Calculated properties

r2SCAN+U predicts that wakefieldite (cerium orthovanadate) (at 600 K) has a phonon frequency below which 50% of the heat is carried for a grain size of 100 nm of 69 1/cm and a phonon frequency below which 90% of the heat is carried for a grain size of 100 nm of 266 1/cm.
HSE predicts that a Nb_Sc center in monoclinic wolframite scandium orthoniobate has a ZPL (h⁺ capture at q = +1) of 3.76 eV, a relaxation energy for hole capture in charge state +1 of 0.90 eV, an average vibrational quantum for hole capture by a center of charge +1 of 89 meV, a lower limit of the Huang-Rhys parameter for hole capture at q = +1 of 10.1, a classical hole capture barrier (q = +1) of 2.27 eV and a free-to-bound emission peak (radiative hole capture, initial q = +1) of 2.86 eV.
r2SCAN+rVV10 gives RbGeBrF2 (P21/m) an energy above the convex hull of 73 meV atom⁻¹, a cohesive energy of 3.79 eV/atom and a ρ_calc of 3.67 g/cc.
r²SCAN predicts that Bi2InS4 (Pbam) has a S 3p electron count per atom (filled states) of 4.6 and a sulfur 3p band centre (filled states only, Fermi level at zero) of -3.85 eV.
r2SCAN with HSE06 band edges predicts that a W_Al center in w-aluminium nitride has a charge-state transition level (3+/2+) referenced to the VBM of 1.77 eV, a charge-state transition level (3+/2+) under the CBM of 3.83 eV, a charge-state transition level (2+/+) referenced to the VBM of 2.35 eV, a charge-state transition level (2+/+) under the CBM of 3.25 eV, a charge-state transition level (+/0) referenced to the VBM of 4.21 eV and a charge-state transition level (+/0) under the CBM of 1.39 eV.
r2SCAN+rVV10 predicts that NpI3 (neptunium(III) iodide) (Cmcm) has a ratio of bulk modulus to shear modulus of 1.67, a vl of 2.35 km s⁻¹, a transverse elastic wave velocity vt of 1.36 km s⁻¹, a vm of 1.51 km s⁻¹, a Debye temperature of 134 K and a glass limit of κ_lat of 0.25 W/(m·K).
r2SCAN+rVV10 gives Cu3P2Se8 (P-3m1) an average electron effective mass of 5.70 mₑ.
r2SCAN+U shifted to the HSE06 gap gives Sc2CrSbO8 (Cmmm) a calculated absorption edge offset above Eg of 0.30 eV, an absorption threshold for vertical transitions at α = 10 μm⁻¹ of 2.33 eV, a linear absorption coefficient (direct transitions, 589 nm) of 3.0 per μm and a photovoltaic efficiency limit of a 0.5 μm film from direct optical transitions of 21.1 %.
r²SCAN gives LaAg2Al10 (Fmmm) an Al 3p electron count per atom (filled states) of 2.1 and an aluminum 3p band centre (filled states only, Fermi level at zero) of -4.16 eV.
r²SCAN predicts that Sc5Ni2 (Ibam) has an average net Bader charge per Sc atom of 1.22 e and an average net Bader charge per Ni atom of -3.06 e.
r²SCAN gives Ba2RhAg (P21/m) a DOS at the Fermi level of 0.19 per eV per atom.
TASK gives a sheet of ZrSe2 (R-3m) (2 layers) (remark: doubtful) an average electron effective mass of 0.42 mₑ.
r2SCAN+U gives Na2FeInO4 (P2/m) a nearest-neighbour Fe–O distance of 2.07 Å, a nearest-neighbour In–O distance of 2.17 Å and a nearest-neighbour Na–O distance of 2.36 Å.
r²SCAN gives Ti5Nb3 (P4/mmm) an average DOS within approximately ±0.2 eV of the Fermi level of 1.690 states/eV per atom.
r2SCAN+SOC predicts that Sc3ZrCo8 (R3m) has a magnetization due to electron spin of 0.58 T.
TM predicts that 1T-vanadium(IV) telluride (P-3m1) (+1% uniaxial strain along [0001], other dimensions held) has a magnetic moment of 0.4 μB per atom.
r²SCAN predicts that Si 2p core-level photoemission in H-type lanthanum pyrosilicate (reference: silicon, in space group 227) has an electron binding energy with the valence band edge Ev taken as zero of 99.04 eV, a core-level ΔEb of 0.25 eV, a core-level shift excluding final-state screening of -1.80 eV and a core-level shift due to final-state effects of 2.05 eV.
r²SCAN predicts that RbKLiFeF6 (F-43m) has a formation energy per atom of -3.0 eV/atom.
vdW-DF-cx gives Ti4RuPtSi4 (C2/m) a formation energy per atom of -0.8 eV/atom.
r2SCAN+U predicts that MnFe(BO3)2 (P-1) has an electron DOS mass mde of 1.0 mₑ, an effective DOS Nc (T = 300 K) of 2.5e+19 cm⁻³, an energy offset of the next same-spin conduction band of 1.12 eV, an energy distance to the bottom of the conduction band of opposite spin of 2.63 eV, a mh* of 1.2 mₑ and a mdh* of 0.92 mₑ.
LDA predicts that Cs2KMoBr4Cl2 (I4/mmm) (remark: doubtful: it includes the strain energy of another functional's geometry) has a formation energy per atom of -1.6 eV/atom.
r2SCAN+rVV10 gives TiSi (001) (Pnma) on CdSe (110) (F-43m) a shortest distance across the interface of 2.45 Å and an interfacial dipole of -0.63 eV.
r2SCAN with HSE06 band edges predicts that Mg on Sc's site in Sc2TeO6 (P42/mnm) (in the growth that favours it most) (remark: further charges may be stable) has an E_form at the VBM (q = 0) of 1.52 eV and an E_form at the VBM (q = -1) of 2.33 eV.
r²SCAN gives CeCo4B4-type YRh4B4 a modulus of rigidity (G) of 101 GPa, an elastic modulus (E) of 267 GPa, a Poisson's ratio of 0.32, a ρ_calc of 8.64 g/cc, a bulk modulus (K) of 243 GPa and a universal anisotropy index A^U of 0.43.